DFT results

| Crystal | Space group | Method | Number of 3p electrons per potassium atom in filled states | Normalized first moment of the occupied K 3p projected density of states about the VBM [eV] | Number of 5s electrons per indium atom in filled states | Normalized first moment of the occupied In 5s projected density of states about the VBM [eV] | Number of 5p electrons per indium atom in filled states | Normalized first moment of the occupied In 5p projected density of states about the VBM [eV] |
|---|---|---|---|---|---|---|---|---|
| InK₅O₄ | Pmmn | r²SCAN | 6.0 | -12.74 | 0.8 | -5.04 | 0.9 | -1.40 |